DFT results

1. As₃GaLa₂Pt₄ (P4̄m2, tetragonal): r2SCAN modulus of the gallium nuclear quadrupole coupling e²Qq/h 23.9 MHz, frequency of the uppermost Ga NQR line 12.0 MHz
2. AuGa₂Sc (P4/mmm, tetragonal): r2SCAN modulus of the gallium nuclear quadrupole coupling e²Qq/h 27.0 MHz, frequency of the uppermost Ga NQR line 13.6 MHz
3. La₃O₃Se (R3̄, rhombohedral): r2SCAN modulus of the oxygen nuclear quadrupole coupling e²Qq/h 0.689 MHz, frequency of the uppermost O NQR line 0.201 MHz, electric field gradient Vzz at Se 2.84 ×10²¹ V/m², EFG asymmetry parameter η at the Se site 0.00
4. trifluorosulfonium tetrafluoroborate (Pnma, orthorhombic): r2SCAN+rVV10 modulus of the sulfur nuclear quadrupole coupling e²Qq/h 38.1 MHz, frequency of the uppermost S NQR line 19.1 MHz
5. Zr2VNi (P4/mmm): r2SCAN modulus of the vanadium nuclear quadrupole coupling e²Qq/h 4.00 MHz, frequency of the uppermost V NQR line 0.857 MHz, electric field gradient Vzz at Ni -2.10 ×10²¹ V/m², EFG asymmetry parameter η at the Ni site 0.00, modulus of the nickel nuclear quadrupole coupling e²Qq/h 8.22 MHz, frequency of the uppermost Ni NQR line 4.11 MHz
6. LaPd₂Sb (R3̄m, rhombohedral): r2SCAN modulus of the palladium nuclear quadrupole coupling e²Qq/h 196 MHz, frequency of the uppermost Pd NQR line 58.9 MHz, electric field gradient Vzz at Sb -10.4 ×10²¹ V/m², EFG asymmetry parameter η at the Sb site 0.00, modulus of the antimony nuclear quadrupole coupling e²Qq/h 137 MHz, frequency of the uppermost Sb NQR line 41.1 MHz
7. Cr₂Si₂Th (I4/mmm, tetragonal): r2SCAN modulus of the chromium nuclear quadrupole coupling e²Qq/h 6.63 MHz, frequency of the uppermost Cr NQR line 3.32 MHz, electric field gradient Vzz at Si 2.78 ×10²¹ V/m², EFG asymmetry parameter η at the Si site 0.00
8. B₂MoSc (Amm2, orthorhombic): r2SCAN modulus of the molybdenum nuclear quadrupole coupling e²Qq/h 2.99 MHz, frequency of the uppermost Mo NQR line 0.896 MHz